Formula, Symmetry, System, Theory, Remark, Result
FeIr4Ni4, I4/mmm, on the lattice of FeCo4Ni4, PBEsol+DMFT, -, largest lasting moment of a d shell in the paramagnet 1.401 μB; largest instantaneous moment of a d shell 2.082 μB
CoSn6Sb, C2/m, -, r2SCAN meta-GGA, -, field gradient Vzz (Co) -1.88 ×10²¹ V/m²; field gradient's asymmetry (Co) 0.98; quadrupole coupling size (Co) 19.1 MHz; highest NQR line (Co) 3.67 MHz; field gradient Vzz (Sb) 9.36 ×10²¹ V/m²; field gradient's asymmetry (Sb) 0.70
TlCrAsO6, C2, -, r2SCAN meta-GGA, -, Curie Weiss temperature 75 K
Y8CP3S3, R-3m, -, r2SCAN meta-GGA, -, field gradient Vzz (C) -0.16 ×10²¹ V/m²; field gradient's asymmetry (C) 0.00; field gradient Vzz (P) -0.77 ×10²¹ V/m²; field gradient's asymmetry (P) 0.53; field gradient Vzz (S) -0.84 ×10²¹ V/m²; field gradient's asymmetry (S) 0.47
3R β-copper(I) thiocyanate, R3m, interstitial hydrogen (H_i), DD-RSH-CAM, -, transition level above valence band (+1/0) 1.09 eV; transition level below conduction band (+1/0) 3.60 eV; transition level above valence band (0/-1) 2.05 eV; transition level below conduction band (0/-1) 2.64 eV
Lu2SiO5 (LSO), P2_1/c, "nickel dopant on a silicon site (Ni_Si), sublattice concentration 1/4", r²SCAN+rVV10, -, substitution energy 8.32 eV
strontium indium tin nitride (Sr4InSnN2), Amm2, Mössbauer hyperfine parameters of 119Sn, r²SCAN+rVV10, -, isomer shift against CaSnO3 or SnO2 (Sn) 2.24 mm/s; quadrupole splitting (Sn) -1.44 mm/s; field gradient Vzz (Sn) 17.2 ×10²¹ V/m²; field gradient's asymmetry (Sn) 0.17
scheelite-type samarium arsenate, -, -0.8% equibiaxial strain in (001), GGA-PBEsol, -, strain normal to the (001) plane 0.747 %
alpha-quartz silica, -, fluorine–magnesium complex (F_O–Mg_Si), HSE06 hybrid DFT, the host may rearrange around F_O–Mg_Si(+2); the host may rearrange around Mg_Si(+1); a lower state of Mg_Si(+1) may be missing, binding energy (positive if they attract) (F_O(+1) + Mg_Si(+1) → F_O–Mg_Si(+2)) 1.47 eV
antifluorite lithium selenide, -, -, r2SCAN meta-GGA, -, "electrons per atom (filled shells, Se 4p) 5.4; band centre from the valence band top (filled shells, Se 4p) -1.34 eV"
calcium zinc arsenide (CaZn2As2), P-3m1, zinc on the arsenic site (Zn_As), r²SCAN with HSE06 band edges, -, emission width at 300 K (electron capture at charge 0) 0.26 eV
scandium cobalt ruthenium boride (Sc2CoRu5B2), P4/mbm, -, r2SCAN meta-GGA, -, net moment 0.00 μB/atom